First-principles data

At the PBEsol level, rhombohedral CuLaPdZn (R3m, #160) shows a stiffness matrix element C13 of 55.74 GPa, a stiffness matrix element C33 of 115.2 GPa, a stiffness matrix element C44 of 24.48 GPa, a νH of 0.334, a longitudinal wave velocity of the polycrystalline aggregate of 3.941 km s⁻¹ and a polycrystalline transverse sound velocity of 1.969 km s⁻¹. At the HSE06 level, AlB2-type B2Sc (P6/mmm, #191) (uniaxial strain ∥ [0001]: +3%) shows an electronic density of states near the Fermi level (within about 0.2 eV) of 0.236 states/eV per atom, an average band velocity magnitude at EF of 7.245 10⁵ m/s, an E_strain of 10.81 meV atom⁻¹ and a uniaxial stress σ (positive in tension) of 11.42 GPa. According to r2SCAN, orthorhombic Ca2Ni2Rh (Immm, #71) has a 450 nm reflectance of 54 %, a 550 nm reflectance of 55 %, a 633 nm reflectance of 54 % and a 650 nm reflectance of 54 %. At the HSE06+SOC level, electrons in anorthite (CaAl2Si2O8) (P-1) shows a peak thermoelectric power factor per relaxation time at 300 K of 2.9 ×10¹⁰ W/(m K² s), a peak thermoelectric power factor per relaxation time at 600 K of 7.9 ×10¹⁰ W/(m K² s) and a peak thermoelectric power factor per relaxation time at 900 K of 15 ×10¹⁰ W/(m K² s). At the HSE06 level, AgS2 (Cc) shows a calculated energy band gap of 2.61 eV. At the r2SCAN+U level, orthorhombic CaCuO3Sr (Imm2, #44) shows a zz component of the Sr electric-field-gradient tensor in its principal axis system of -0.64 ×10²¹ V/m², an asymmetry parameter η of the Sr EFG tensor of 0.38, a magnitude of CQ(Sr) of 4.71 MHz, a highest Sr NQR frequency of 0.775 MHz, a zz component of the Ca electric-field-gradient tensor in its principal axis system of 1.13 ×10²¹ V/m² and an asymmetry parameter η of the Ca EFG tensor of 0.34. According to r2SCAN+rVV10, orthorhombic K2Np2Se5 (Cmce, #64) has an average K Bader charge of 0.81 e, an average Np Bader charge of 1.87 e and an average Se Bader charge of -1.07 e. At the r2SCAN level, a GdB6 contact on β-Ga2O3(100) shows a γ_int of -2.61 J/m^2. According to r2SCAN, a (100)-oriented ABW-type LiZnPO4·H2O surface (top layer H (out of H2O), then OH (out of H2O), O, Zn and PO, from the bulk band edges) has a surface electron affinity of 2.43 eV. At the r2SCAN level, monoclinic Ag2AlPd8 (C2/m, #12) shows a 450 nm reflectance of 57 %, a 550 nm reflectance of 62 %, a 633 nm reflectance of 65 % and a 650 nm reflectance of 65 %. At the r2SCAN level, the (11-20) surface of CsScS2 (R3m) (13.4 Å film) shows a surface energy σ of 0.41 J/m^2. According to PBEsol, a (100)-oriented tetragonal N3Zr4 surface (I4/mmm, #139) (film thickness 6.8 Å) has a surface energy σ of 1.68 J/m^2. According to r2SCAN, SnTcF6 (R-3) has a ΔE to next VB (same spin) of 0.21 eV. According to CHGNet 0.3.0 (machine-learned potential), PdGe2 (Cmce) (+4.5% uniaxial strain along [001]) has a cell volume per atom of 17.7 A^3/atom. At the r2SCAN level, orthorhombic AsB2Ni6 (Immm, #71) shows an ε1 at 633 nm of -4.5 and an imaginary part of the dielectric function at 633 nm of 19. At the r2SCAN level, orthorhombic K2GaB5O10·4H2O (C2221, #20) shows an occupation n_1s per H atom of 0.4, an occupied H 1s band centre relative to the VBM of -6.21 eV, an occupation n_2p per B atom of 1.1, an occupied B 2p band centre relative to the VBM of -4.42 eV, an occupation n_2p per O atom of 5.0 and an occupied O 2p band centre relative to the VBM of -2.63 eV.